Q: What does r2SCAN+rVV10 give for (SF3)(BF4) [Pnma]?
A: The depth of the self-trapped hole's level is 5.69 eV and the hole self-trapping energy is 2.151 eV.